Calculated properties

DFT (r2SCAN) predicts that NaCaLa4Pt6As6 (space group C2) has a total magnetic moment per formula unit of 0.00 μB.
DFT (PBEsol) gives trigonal VMoSiC₃ (space group P3m1) a total magnetic moment per formula unit of 0.10 μB.
DFT (r2SCAN) predicts that monoclinic SrAlSiN₃ (space group Cc) has a total magnetic moment per formula unit of 0.00 μB.
r2SCAN+rVV10 gives triclinic CsLiBe₂I₄Cl₂ (space group P1) a total magnetic moment per formula unit of 0.00 μB.
DFT (r2SCAN) gives LaFe6Pt2InSb24 (space group R-3) a total magnetic moment per formula unit of 0.00 μB.
r2SCAN+U gives monoclinic Cu₃RuF₈ (space group P2₁) a total magnetic moment per formula unit of 3.0 μB.
r2SCAN+rVV10 predicts that GeI2 (space group Pnma) has a total magnetic moment per formula unit of 0.00 μB.
MS-PBEl predicts that tetragonal Sc₄ZrFe₅ (space group P4/mmm) (remark: another spin order may be lower) has a total magnetic moment per formula unit of 1.21 μB.
DFT (r2SCAN) predicts that orthorhombic Mg₂RhB₆ (space group Pbam) has a total magnetic moment per formula unit of 0.00 μB.
DFT (r2SCAN) predicts that trigonal EuMgNi₂Ge₂ (space group P3̄m1) has a total magnetic moment per formula unit of 0.00 μB.
TPSS predicts that FeSi (space group Fm-3m) (remark: not the ground state) has a total magnetic moment per formula unit of 1.58 μB.
r2SCAN+rVV10 gives hexagonal antiperovskite Ba3SbN (space group P63/mmc) a total magnetic moment per formula unit of 0.00 μB.
DFT (r2SCAN) gives Mn6PtAu2 (space group I4/mmm) a total magnetic moment per formula unit of 0.00 μB.
AM05 gives tetragonal Hf₂CrIr (space group P4/mmm) a total magnetic moment per formula unit of 0.77 μB.
DFT (r2SCAN) predicts that FeRh5Ga4 (space group R-3m) has a total magnetic moment per formula unit of 0.00 μB.
r2SCAN+rVV10 gives rhombohedral La₄Cu₂O₄Se₃ (space group R3̄m) a total magnetic moment per formula unit of 0.00 μB.